Within r2SCAN meta-GGA, hexagonal Zr3Pd2In3 [P-62m] is found to have an electrons per atom (filled shells, In 5p) of 2.3 and a band centre from the Fermi level (filled shells, In 5p) of -2.80 eV.
Within r2SCAN meta-GGA, monoclinic Y3CuSi3 [C2/m] is found to have an electrons per atom (filled shells, Y 4d) of 2.2, a band centre from the Fermi level (filled shells, Y 4d) of -2.36 eV, an electrons per atom (filled shells, Cu 3d) of 9.7, a band centre from the Fermi level (filled shells, Cu 3d) of -3.74 eV, an electrons per atom (filled shells, Si 3p) of 3.1 and a band centre from the Fermi level (filled shells, Si 3p) of -3.02 eV.
Within r2SCAN meta-GGA, tetragonal Ti6Al2N [I4/mmm] is found to have an electrons per atom (filled shells, Ti 3d) of 2.9, a band centre from the Fermi level (filled shells, Ti 3d) of -1.40 eV, an electrons per atom (filled shells, Al 3p) of 2.6, a band centre from the Fermi level (filled shells, Al 3p) of -2.25 eV, an electrons per atom (filled shells, N 2p) of 4.2 and a band centre from the Fermi level (filled shells, N 2p) of -5.10 eV.
Within r2SCAN meta-GGA, orthorhombic Mg2Au [Pnma] is found to have an electrons per atom (filled shells, Au 5d) of 9.8 and a band centre from the Fermi level (filled shells, Au 5d) of -5.16 eV.
Within r2SCAN meta-GGA, Gd(OH)Se [P21/m] is found to have an electrons per atom (filled shells, Gd 5d) of 1.5, a band centre from the valence band top (filled shells, Gd 5d) of -3.43 eV, an electrons per atom (filled shells, Gd 4f) of 7.1, a band centre from the valence band top (filled shells, Gd 4f) of -4.37 eV, an electrons per atom (filled shells, O 2p) of 4.9 and a band centre from the valence band top (filled shells, O 2p) of -4.82 eV.
Within r²SCAN+rVV10, orthorhombic Fr3MoS4 [Pmmn] is found to have an electrons per atom (filled shells, Mo 4d) of 4.9, an electrons per atom (filled shells, S 3p) of 4.8 and a band centre from the Fermi level (filled shells, S 3p) of -3.39 eV.
monoclinic RbPbZnBr5 [C2/c] was studied in r²SCAN+rVV10, where its electrons per atom (filled shells, Rb 4p) equals 6.0, its band centre from the valence band top (filled shells, Rb 4p) equals -9.66 eV, its electrons per atom (filled shells, Pb 6s) equals 2.0, its band centre from the valence band top (filled shells, Pb 6s) equals -6.47 eV, its electrons per atom (filled shells, Pb 6p) equals 1.4 and its electrons per atom (filled shells, Zn 3d) equals 10.
Within r²SCAN+rVV10, trigonal WMoTe2Se2 [P-3m1] is found to have an electrons per atom (filled shells, Te 5p) of 4.0, a band centre from the valence band top (filled shells, Te 5p) of -3.13 eV, an electrons per atom (filled shells, Se 4p) of 4.3 and a band centre from the valence band top (filled shells, Se 4p) of -3.89 eV.
orthorhombic Y3RhN [Cmcm] was studied in r2SCAN meta-GGA, where its electrons per atom (filled shells, Y 4d) equals 1.8, its band centre from the Fermi level (filled shells, Y 4d) equals -2.22 eV, its electrons per atom (filled shells, Rh 4d) equals 8.4, its band centre from the Fermi level (filled shells, Rh 4d) equals -2.39 eV, its electrons per atom (filled shells, N 2p) equals 4.2 and its band centre from the Fermi level (filled shells, N 2p) equals -3.40 eV.
rhombohedral La2FeAlO6 [R-3] was studied in r²SCAN+U, where its electrons per atom (filled shells, La 5d) equals 1.2, its band centre from the valence band top (filled shells, La 5d) equals -2.81 eV, its electrons per atom (filled shells, La 4f) equals 0.2, its band centre from the valence band top (filled shells, La 4f) equals -1.93 eV, its electrons per atom (filled shells, Fe 3d) equals 5.6 and its band centre from the valence band top (filled shells, Fe 3d) equals -5.53 eV.
tetragonal NbMn2Ga5 [I4/mmm] was studied in r2SCAN meta-GGA, where its electrons per atom (filled shells, Nb 4d) equals 4.5, its band centre from the Fermi level (filled shells, Nb 4d) equals -2.85 eV, its electrons per atom (filled shells, Mn 3d) equals 5.8, its band centre from the Fermi level (filled shells, Mn 3d) equals -2.56 eV, its electrons per atom (filled shells, Ga 4s) equals 1.0 and its band centre from the Fermi level (filled shells, Ga 4s) equals -7.45 eV.
Within r2SCAN meta-GGA, tetragonal MgMnPd14 [P4/mmm] is found to have an electrons per atom (filled shells, Mn 3d) of 5.4, a band centre from the Fermi level (filled shells, Mn 3d) of -2.88 eV, an electrons per atom (filled shells, Pd 4d) of 9.3 and a band centre from the Fermi level (filled shells, Pd 4d) of -2.56 eV.
Within r²SCAN+rVV10, monoclinic Pd5TeSe12 [C2/m] is found to have an electrons per atom (filled shells, Pd 4d) of 8.7, a band centre from the Fermi level (filled shells, Pd 4d) of -4.13 eV, an electrons per atom (filled shells, Te 5s) of 1.9, a band centre from the Fermi level (filled shells, Te 5s) of -12.01 eV, an electrons per atom (filled shells, Te 5p) of 3.2 and an electrons per atom (filled shells, Se 4p) of 4.3.
K3AsO3S [R3c] was studied in r2SCAN meta-GGA, where its electrons per atom (filled shells, K 3p) equals 6.0, its band centre from the valence band top (filled shells, K 3p) equals -11.89 eV, its electrons per atom (filled shells, As 4s) equals 0.7, its band centre from the valence band top (filled shells, As 4s) equals -8.00 eV, its electrons per atom (filled shells, As 4p) equals 1.5 and its band centre from the valence band top (filled shells, As 4p) equals -4.14 eV.
Within r²SCAN+rVV10, orthorhombic Rb2CuHgBr5 [Cmc21] is found to have an electrons per atom (filled shells, Br 4p) of 5.6 and a band centre from the valence band top (filled shells, Br 4p) of -3.09 eV.
Within r²SCAN+rVV10, triclinic C17H14ClFN2O [P-1] is found to have an electrons per atom (filled shells, C 2p) of 2.8, a band centre from the valence band top (filled shells, C 2p) of -5.15 eV, an electrons per atom (filled shells, H 1s) of 0.7, a band centre from the valence band top (filled shells, H 1s) of -5.78 eV, an electrons per atom (filled shells, O 2p) of 4.7 and a band centre from the valence band top (filled shells, O 2p) of -3.10 eV.
orthorhombic La6MgSi2 [Immm] was studied in r2SCAN meta-GGA, where its electrons per atom (filled shells, La 5d) equals 2.2, its band centre from the Fermi level (filled shells, La 5d) equals -1.20 eV, its electrons per atom (filled shells, La 4f) equals 0.1, its band centre from the Fermi level (filled shells, La 4f) equals -0.97 eV, its electrons per atom (filled shells, Si 3p) equals 2.9 and its band centre from the Fermi level (filled shells, Si 3p) equals -1.98 eV.
hexagonal Ti6ZnSb [P-6m2] was studied in r2SCAN meta-GGA, where its electrons per atom (filled shells, Sb 5p) equals 3.8 and its band centre from the Fermi level (filled shells, Sb 5p) equals -4.36 eV.
orthorhombic Y6AuZn5 [Cmmm] was studied in r2SCAN meta-GGA, where its electrons per atom (filled shells, Y 4d) equals 2.4, its band centre from the Fermi level (filled shells, Y 4d) equals -1.89 eV, its electrons per atom (filled shells, Au 5d) equals 9.5, its band centre from the Fermi level (filled shells, Au 5d) equals -5.13 eV, its electrons per atom (filled shells, Zn 3d) equals 9.9 and its band centre from the Fermi level (filled shells, Zn 3d) equals -7.23 eV.
monoclinic KThReN4 [P21/m] was studied in r2SCAN meta-GGA, where its electrons per atom (filled shells, Re 5d) equals 4.2, its band centre from the valence band top (filled shells, Re 5d) equals -3.89 eV, its electrons per atom (filled shells, N 2p) equals 4.0 and its band centre from the valence band top (filled shells, N 2p) equals -1.98 eV.
C16H12MnN2O4 [P-1] was studied in r²SCAN+rVV10, where its electrons per atom (filled shells, N 2p) equals 3.3, its band centre from the valence band top (filled shells, N 2p) equals -5.16 eV, its electrons per atom (filled shells, H 1s) equals 0.6, its band centre from the valence band top (filled shells, H 1s) equals -7.00 eV, its electrons per atom (filled shells, Mn 3d) equals 5.2 and its band centre from the valence band top (filled shells, Mn 3d) equals -1.70 eV.
Within r2SCAN meta-GGA, Li3Sc3USe8 [R-3m] is found to have an electrons per atom (filled shells, Sc 3d) of 1.6, an electrons per atom (filled shells, U 6d) of 2.5, an electrons per atom (filled shells, U 5f) of 2.9, a band centre from the valence band top (filled shells, U 5f) of -1.05 eV, an electrons per atom (filled shells, Se 4p) of 4.8 and a band centre from the valence band top (filled shells, Se 4p) of -3.08 eV.
hexagonal BaNi2In [P63/mmc] was studied in r2SCAN meta-GGA, where its electrons per atom (filled shells, In 5p) equals 2.8 and its band centre from the Fermi level (filled shells, In 5p) equals -2.47 eV.
TmCo2B2C [I4/mmm] was studied in r2SCAN meta-GGA, where its electrons per atom (filled shells, C 2p) equals 3.4 and its band centre from the Fermi level (filled shells, C 2p) equals -4.65 eV.
Within r2SCAN meta-GGA, tetragonal LaNi4Ga8 [I4/mmm] is found to have an electrons per atom (filled shells, La 5d) of 2.6, a band centre from the Fermi level (filled shells, La 5d) of -3.13 eV, an electrons per atom (filled shells, La 4f) of 0.2, a band centre from the Fermi level (filled shells, La 4f) of -2.16 eV, an electrons per atom (filled shells, Ni 3d) of 8.9 and a band centre from the Fermi level (filled shells, Ni 3d) of -2.10 eV.
Within r2SCAN meta-GGA, monoclinic BaPt5Si12 [C2/m] is found to have an electrons per atom (filled shells, Ba 5p) of 5.9, a band centre from the Fermi level (filled shells, Ba 5p) of -13.47 eV, an electrons per atom (filled shells, Pt 5d) of 8.9, a band centre from the Fermi level (filled shells, Pt 5d) of -4.88 eV, an electrons per atom (filled shells, Si 3p) of 2.8 and a band centre from the Fermi level (filled shells, Si 3p) of -4.31 eV.
Within r²SCAN+rVV10, C14H20N2O10 [P-1] is found to have an electrons per atom (filled shells, C 2p) of 2.5, a band centre from the valence band top (filled shells, C 2p) of -6.54 eV, an electrons per atom (filled shells, H 1s) of 0.5, a band centre from the valence band top (filled shells, H 1s) of -7.38 eV, an electrons per atom (filled shells, O 2p) of 4.7 and a band centre from the valence band top (filled shells, O 2p) of -5.52 eV.
Within r²SCAN+U+rVV10, Mn5Ge3Br16 [Cm] is found to have an electrons per atom (filled shells, Mn 3d) of 5.2, a band centre from the valence band top (filled shells, Mn 3d) of -3.69 eV, an electrons per atom (filled shells, Ge 4s) of 2.0, a band centre from the valence band top (filled shells, Ge 4s) of -6.13 eV, an electrons per atom (filled shells, Ge 4p) of 1.6 and an electrons per atom (filled shells, Br 4p) of 5.5.
tetragonal Cs3(SeO4)F [I4/mcm] was studied in r2SCAN meta-GGA, where its electrons per atom (filled shells, F 2p) equals 5.9 and its band centre from the valence band top (filled shells, F 2p) equals -0.65 eV.
triclinic C26H22CuN4O10 [P-1] was studied in r²SCAN+rVV10, where its electrons per atom (filled shells, C 2p) equals 2.7, its band centre from the valence band top (filled shells, C 2p) equals -5.65 eV, its electrons per atom (filled shells, O 2p) equals 4.6 and its band centre from the valence band top (filled shells, O 2p) equals -4.19 eV.
Within r²SCAN+rVV10, orthorhombic Sr5In2P6 [Pbam] is found to have an electrons per atom (filled shells, In 5s) of 1.1, a band centre from the valence band top (filled shells, In 5s) of -6.59 eV, an electrons per atom (filled shells, In 5p) of 1.9, an electrons per atom (filled shells, P 3p) of 4.4 and a band centre from the valence band top (filled shells, P 3p) of -2.15 eV.
Within r²SCAN+rVV10, C12H8Br2CoN4 [Pnnm] is found to have an electrons per atom (filled shells, Co 3d) of 7.3, a band centre from the valence band top (filled shells, Co 3d) of -2.12 eV, an electrons per atom (filled shells, C 2p) of 2.5, a band centre from the valence band top (filled shells, C 2p) of -5.54 eV, an electrons per atom (filled shells, N 2p) of 3.4 and a band centre from the valence band top (filled shells, N 2p) of -4.45 eV.